zinc-blende InSb (F-43m) by GGA-PBEsol → volume of the unit cell 274.3 Å³, number of atoms in the cell 8, volume per atom 34.28 Å³
trigonal CN2Ta2Zr (P3m1, trigonal) by GGA-PBEsol → cell volume V (6 atoms) 66.59 Å³
tetragonal lead hafnium oxide (I4/m, tetragonal) by r²SCAN → unit cell volume 681.2 Å³, number of atoms in the cell 40
Ca2HfRh5Si2 (P4/mbm) by r²SCAN → unit-cell volume 331.6 Å³, number of atoms in the cell 20
V5TaIr2 (P-4m2) by GGA-PBEsol → cell volume V 110.9 Å³, number of atoms in the cell 8
rhombohedral S6SeSn4Te (R3m, rhombohedral) by GGA-PBEsol → unit cell volume (hexagonal axes) 890.8 Å³, number of atoms in the cell 36
monoclinic AuCoSb4 (C2/m, monoclinic) by vdW-DF2 → cell volume V (Z = 2) 334.5 Å³
Sn7Si (I-42m) by LDA → volume of the conventional unit cell (16 atoms) 405.8 Å³